DFT results

- Y3FeGe3 (space group #12): r2SCAN unit cell volume (28 atoms) 590.8 Å³
- germanium disulfide (GeS2) (space group #33): PBEsol+D3(BJ) unit cell volume (12 atoms) 254.1 Å³